Q: What does r²SCAN+U give for Cu2CoO3 (Pmmn)?
A: The conventional cell volume (Z = 2) is 121.7 Å³.

Q: What does r²SCAN give for cubic perovskite RbCaF3?
A: The conventional cell volume (5 atoms) is 88.10 Å³ and the volume per atom is 17.62 Å³.

Q: What does PET-OMAD-S (machine-learned potential) give for Ba3Be3As2PH3 (R3)?
A: The conventional cell volume (hexagonal axes) is 630.3 Å³ and the number of atoms in the cell is 36.

Q: What does PET-OMAD-S (machine-learned potential) give for RbNa3Br4 (Pm-3m)?
A: The conventional cell volume is 247.0 Å³ and the number of atoms in the cell is 8.

Task: estimate the GGA-PBE result for zinc-blende CdSe (F-43m).
Answer: conventional cell volume 237.8 Å³, number of formula units Z 4 and volume per atom 29.73 Å³

Task: estimate the HSE result for Sr6Mg3ZnCu2 (Cmmm).
Answer: conventional cell volume (24 atoms) 785.6 Å³

Q: What does GGA-PBEsol give for Nb2WMoC4 (P3m1)?
A: The conventional cell volume is 85.97 Å³ and the number of formula units Z is 1.

Q: What does GGA-PBEsol give for Cd4PbS5 (R3m)?
A: The conventional cell volume (hexagonal axes) is 791.6 Å³ and the number of formula units Z is 3.

Task: estimate the GGA-PBEsol result for Y2Pt4MgGa (P-3m1).
Answer: conventional cell volume (8 atoms) 148.6 Å³

Q: What does GGA-PBEsol give for Sn2GeC (P-4m2)?
A: The conventional cell volume is 87.26 Å³ and the number of atoms in the cell is 4.

Task: estimate the r²SCAN+U result for CoCl2 (P42/nmc).
Answer: conventional cell volume (6 atoms) 150.7 Å³

Q: What does PET-OMAD-S+D3(BJ) (machine-learned potential) give for zinc-blende ZnTe?
A: The conventional cell volume (8 atoms) is 215.8 Å³ and the volume per atom is 26.97 Å³.

Task: estimate the r²SCAN result for MnFeB2 (Pmc21).
Answer: conventional cell volume 66.48 Å³ and number of atoms in the cell 8

Task: estimate the PET-OMAD-S (machine-learned potential) result for Nb3Bi (Pm-3n).
Answer: conventional cell volume 149.7 Å³, number of formula units Z 2 and volume per atom 18.72 Å³

Q: What does r²SCAN give for WCr2Ni9 (P4/mmm)?
A: The conventional cell volume (Z = 1) is 135.6 Å³.

Task: estimate the r²SCAN result for La3Ga2Sn3 (Cmcm).
Answer: conventional cell volume 879.0 Å³ and number of formula units Z 4

Q: What does MACE-MPA-0 (machine-learned potential) give for rock-salt LaSe (Fm-3m)?
A: The conventional cell volume is 227.1 Å³, the number of atoms in the cell is 8 and the volume per atom is 28.38 Å³.

Task: estimate the GGA-PBEsol result for Sr2ZrHfO6 (P4/mmm).
Answer: conventional cell volume (10 atoms) 139.1 Å³

Q: What does r²SCAN give for Fe2AlB2 (P4/mbm)?
A: The conventional cell volume (Z = 6) is 265.5 Å³ and the volume per atom is 8.850 Å³.

Q: What does r²SCAN give for body-centered cubic Co?
A: The conventional cell volume (2 atoms) is 22.15 Å³ and the volume per atom is 11.08 Å³.

Q: What does r²SCAN give for BaY2TiO6 (Cmc21)?
A: The conventional cell volume (Z = 4) is 625.2 Å³ and the volume per atom is 15.63 Å³.

Q: What does SevenNet-l3i5 (machine-learned potential) give for m-HfO2?
A: The conventional cell volume is 140.3 Å³, the number of formula units Z is 4 and the volume per atom is 11.69 Å³.

Q: What does revPBE give for SnSe (P63/mmc)?
A: The conventional cell volume (4 atoms) is 116.3 Å³ and the volume per atom is 29.08 Å³.

Task: estimate the r²SCAN+U result for ErMnO3 (Pnma).
Answer: conventional cell volume 222.4 Å³ and number of atoms in the cell 20

Task: estimate the PBE+D3(BJ) result for TaMoS3Se (P3m1).
Answer: conventional cell volume 112.0 Å³, number of formula units Z 1 and volume per atom 18.67 Å³

Task: estimate the r²SCAN-L result for Zr3TiSi4 (Pm).
Answer: conventional cell volume (8 atoms) 135.7 Å³ and volume per atom 16.97 Å³

Task: estimate the r²SCAN result for defect chalcopyrite ZnGa2Se4 (I-4).
Answer: conventional cell volume 338.8 Å³ and number of formula units Z 2

Q: What does r²SCAN+rVV10 give for Tb(SeO3)Br (Pnma)?
A: The conventional cell volume is 457.2 Å³ and the number of formula units Z is 4.

Task: estimate the AM05 result for YAlO3 (R-3).
Answer: conventional cell volume (hexagonal axes, 30 atoms) 338.4 Å³ and volume per atom 11.28 Å³

Q: What does r²SCAN give for BaSrF2Cl2 (Imma)?
A: The conventional cell volume (24 atoms) is 520.2 Å³.

Task: estimate the HSEsol result for SrCaRu2SiGe (P4mm).
Answer: conventional cell volume 126.7 Å³, number of formula units Z 1 and volume per atom 21.11 Å³

Q: What does PET-OMat-S (machine-learned potential) give for Ru2TeSe3 (P21)?
A: The conventional cell volume is 229.6 Å³ and the number of formula units Z is 2.